HfSe (hafnium selenide) [I41md] by optB86b-vdW => volume per atom 19.2 Å³ per atom